| formula | space group | system | functional | remark | result |
|---|---|---|---|---|---|
| wurtzite beryllium oxide | P63mc | self-localized hole | r2SCAN | - | EST 0.62 eV; trap level above the valence band edge 2.96 eV; strain energy of the distorted lattice 2.34 eV |
| Mg3HgO4 | Cmmm | self-trapped electron | r2SCAN | no self-trapped carrier was found | EST 0.00 eV |
| vysotskite (palladium sulfide) | P42/m | self-localized hole | r2SCAN | no self-trapped carrier was found | EST 0.00 eV |
| CaAgScS3 | P21/m | electron self-trapping | r2SCAN | no self-trapped carrier was found | EST 0.00 eV |
| CsSbH2Cl8 | P-1 | self-localized hole | r2SCAN+rVV10 | - | EST 0.68 eV; trap level above the valence band edge 2.23 eV; strain energy of the distorted lattice 1.55 eV |
| Cd3Te2Se | Cc | self-trapped electron | r2SCAN+rVV10 | no self-trapped carrier was found | EST 0.00 eV |
| Sr3Al2As4 | C2/c | self-trapped electron | r2SCAN+rVV10 | no self-trapped carrier was found | EST 0.00 eV |
| scheelite-type potassium periodate | - | self-localized hole | r2SCAN | - | EST 1.07 eV; trap level above the valence band edge 2.98 eV; strain energy of the distorted lattice 1.91 eV |